{"compound": "TlTbS2", "space_group": "R-3m", "system": "(0001) surface, ending in half a plane of Tl over S, from the bulk band edges", "method": "r2SCAN+rVV10", "remark": "4f levels left out", "surface electron affinity (EA) [eV]": 2.27}
{"compound": "Sr2Ca2P2O", "space_group": "I4/mmm", "system": "(103) surface, ending in half a plane of Sr2Ca over P, from the bulk band edges", "method": "HSE06", "surface electron affinity (EA) [eV]": 0.29}
{"compound": "half-Heusler YPdBi", "space_group": "F-43m", "system": "(100) surface, ending in YBi over Pd, from the bulk band edges", "method": "HSE06", "surface electron affinity (EA) [eV]": 3.02}
{"compound": "Ge2S3Se", "system": "sheet, on the lattice of Sn2S3Se", "method": "GGA-PBEsol", "electron affinity (EA) [eV]": 6.05}
{"compound": "Cu3TaTe4", "space_group": "P-43m", "system": "(110) surface, ending in half a plane of Cu2Te2 over CuTaTe2, from the bulk band edges", "method": "r2SCAN+rVV10", "surface electron affinity (EA) [eV]": 3.34}
{"compound": "cubic tin(IV) oxide", "space_group": "Pa-3, #205", "system": "(111) surface plane, outermost layer 3 O, subsurface Sn4O2, from the bulk band edges", "method": "r²SCAN", "surface electron affinity (EA) [eV]": 6.82, "lab value": "SnO2 (P42/mnm): surface electron affinity = 4.3 eV"}
{"compound": "Be2Sn2AsP3", "space_group": "C2, #5", "system": "(11-1) surface plane, outermost layer P, subsurface Be, from the bulk band edges", "method": "r²SCAN", "surface electron affinity (EA) [eV]": 4.14}
{"compound": "CsKCd2P2", "space_group": "P-3m1, #164", "system": "(11-20) surface plane, 4.4 Å thick film", "method": "HLE17", "surface electron affinity (EA) [eV]": 1.38}
{"compound": "rubidium chlorochromate", "space_group": "P2_1/c, #14", "system": "(10-1) surface plane, outermost layer Cl, subsurface a half layer of O and CrO, from the bulk band edges", "method": "HSE06", "surface electron affinity (EA) [eV]": 4.36}
{"compound": "silver indium tungsten oxide", "space_group": "P2/c, #13", "system": "(010) surface plane, outermost layer 4 O, subsurface AgIn, from the bulk band edges", "method": "r²SCAN", "surface electron affinity (EA) [eV]": 3.88}
{"compound": "TlCdAsBr6", "space_group": "P312, #149", "system": "(11-20) surface plane, 13.9 Å thick film", "method": "HISS+SOC", "surface electron affinity (EA) [eV]": 3.70}
{"compound": "LaBiAl2O6", "space_group": "Imm2, #44", "system": "(130) surface plane, outermost layer a half layer of LaO, subsurface O, from the bulk band edges", "method": "HSE06", "surface electron affinity (EA) [eV]": 1.67}
{"compound": "CuGaSnS4", "space_group": "I-4", "system": "(110) surface, ending in half a plane of GaS2 over CuSnS2, from the bulk band edges", "method": "HSE06", "surface electron affinity (EA) [eV]": 4.47}
{"compound": "Sr3Cu2Fe2O5S2", "space_group": "I4/mmm, #139", "system": "(001) surface plane, outermost layer a half layer of Cu, subsurface S, from the bulk band edges", "method": "r²SCAN", "surface electron affinity (EA) [eV]": 4.14}
{"compound": "Ba5Sb3F", "space_group": "I4/mcm, #140", "system": "(001) surface plane, outermost layer a half layer of SbF, subsurface 2 Ba, from the bulk band edges", "method": "HSE06", "surface electron affinity (EA) [eV]": 2.64}
{"compound": "C2H5KN3O3PS2", "space_group": "P-1, #2", "system": "(001) surface plane, outermost layer H, subsurface HS, from the bulk band edges", "method": "r2SCAN+rVV10", "surface electron affinity (EA) [eV]": 1.90}
{"compound": "strontium orthoplumbate", "space_group": "Pbam, #55", "system": "(111) surface plane, outermost layer 2 O, subsurface Sr, from the bulk band edges", "method": "HSE06", "surface electron affinity (EA) [eV]": 2.73}
{"compound": "Na6OTe2", "space_group": "P-3m1, #164", "system": "(10-10) surface plane, 17.6 Å thick film", "method": "GGA-PBEsol", "surface electron affinity (EA) [eV]": 3.26}
{"compound": "Mg2AgInS4", "space_group": "Cm, #8", "system": "(010) surface plane, 10.1 Å thick film", "method": "r2SCAN+D4", "surface electron affinity (EA) [eV]": 4.08}
{"compound": "Ca4RuO6", "space_group": "R-3c, #167", "system": "(01-12) surface plane, outermost layer O, subsurface Ca, from the bulk band edges", "method": "r²SCAN", "surface electron affinity (EA) [eV]": 3.80}
{"compound": "potassium iododichloride", "space_group": "P6_3/mmc, #194", "system": "(11-20) surface plane, 10.0 Å thick film", "method": "LDA", "surface electron affinity (EA) [eV]": 4.05}
{"compound": "AgPtF6", "space_group": "P-1, #2", "system": "(10-1) surface plane, outermost layer a half layer of F, subsurface F, from the bulk band edges", "method": "HSE06", "surface electron affinity (EA) [eV]": 7.59}
{"compound": "Bi2SnTe4", "space_group": "R-3m, #166", "system": "(10-110) surface plane, outermost layer Te, subsurface Bi, from the bulk band edges", "method": "r2SCAN+rVV10", "surface electron affinity (EA) [eV]": 4.05}
{"compound": "GaZr2(PO4)3", "space_group": "R-3c", "system": "(11-20) surface, ending in 2 O over half a plane of O, P, half a plane of O, 2 P, 2 O and 4 O, from the bulk band edges", "method": "r²SCAN", "surface electron affinity (EA) [eV]": 5.75}